First-principles data

NiPdAuIn (#47) | DFT (r2SCAN) | reflectivity for light of wavelength 450 nm: 58 % | reflectivity for light of wavelength 550 nm: 62 % | reflectivity for light of wavelength 633 nm: 62 % | reflectivity for light of wavelength 650 nm: 62 %
La2Sc4Si3O2 (#139) | DFT (r2SCAN) | reflectivity for light of wavelength 450 nm: 40 % | reflectivity for light of wavelength 550 nm: 42 % | reflectivity for light of wavelength 633 nm: 41 % | reflectivity for light of wavelength 650 nm: 40 %
Sr2InSnN (#11) | r2SCAN+rVV10 | reflectivity for light of wavelength 450 nm: 46 % | reflectivity for light of wavelength 550 nm: 44 % | reflectivity for light of wavelength 633 nm: 40 % | reflectivity for light of wavelength 650 nm: 40 %
Y5P4S (#87) | DFT (r2SCAN) | reflectivity for light of wavelength 450 nm: 33 % | reflectivity for light of wavelength 550 nm: 32 % | reflectivity for light of wavelength 633 nm: 31 % | reflectivity for light of wavelength 650 nm: 31 %
NiBi2 (#12) | DFT (r2SCAN) | reflectivity for light of wavelength 450 nm: 57 % | reflectivity for light of wavelength 550 nm: 58 % | reflectivity for light of wavelength 633 nm: 59 % | reflectivity for light of wavelength 650 nm: 60 %
NaV2Cl6 (#12) | r2SCAN+U | reflectivity for light of wavelength 450 nm: 10 % | reflectivity for light of wavelength 550 nm: 10 % | reflectivity for light of wavelength 633 nm: 9 % | reflectivity for light of wavelength 650 nm: 9 %
HfNb5C4 (#12) | DFT (r2SCAN) | reflectivity for light of wavelength 450 nm: 45 % | reflectivity for light of wavelength 550 nm: 50 % | reflectivity for light of wavelength 633 nm: 52 % | reflectivity for light of wavelength 650 nm: 52 %
Zr2RuSi2 (#12) | DFT (r2SCAN) | reflectivity for light of wavelength 450 nm: 49 % | reflectivity for light of wavelength 550 nm: 49 % | reflectivity for light of wavelength 633 nm: 49 % | reflectivity for light of wavelength 650 nm: 49 %